Task: estimate the DFT-PBEsol result for CdPbO₂ [P2₁/m].
Answer: unit cell volume 149.6 Å³ and number of formula units Z 2